double perovskite IrFeLa₂O₆, start: r²SCAN
functional: spin-polarised G0W0@r2SCAN (with r2SCAN+U's spin-orbit coupling added)
r2SCAN+G0W0 band gap with SOC: 1.43 eV
conduction band edge spin splitting (r2SCAN+G0W0 with SOC): 0.00 eV
spin-orbit-corrected offset of the lowest empty d level above EC in single-shot GW starting from r2SCAN: 0.00 eV

VMg₄O₅ in I4/m, start: r²SCAN
functional: spin-polarised G0W0@r2SCAN (with r2SCAN+U's spin-orbit coupling added)
r2SCAN+G0W0 band gap with SOC: 3.56 eV
conduction band edge spin splitting (r2SCAN+G0W0 with SOC): 0.00 eV
spin-orbit-corrected offset of the lowest empty d level above EC in single-shot GW starting from r2SCAN: 1.60 eV

monoclinic MnLiO₂ in C2/m, start: r²SCAN
functional: spin-polarised G0W0@r2SCAN (with PBEsol+U's spin-orbit coupling added)
r2SCAN+G0W0 band gap with SOC: 3.32 eV
conduction band edge spin splitting (r2SCAN+G0W0 with SOC): 0.00 eV
spin-orbit-corrected offset of the lowest empty d level above EC in single-shot GW starting from r2SCAN: 0.00 eV